Nb2 Ti1 [P63/mmc] was studied in HSE06, where its cell volume V (6 atoms) equals 106.7 Å³.